At the r2SCAN+rVV10 level, zinc-blende GaP (space group F-43m) shows a Fröhlich coupling α of the electrons of 0.18, a binding of the electrons' large polaron of 9.0 meV, a mass of the electrons' large polaron of 0.323 mₑ, a Fröhlich coupling α of the holes of 0.21, a binding of the holes' large polaron of 10.3 meV and a mass of the holes' large polaron of 0.447 mₑ.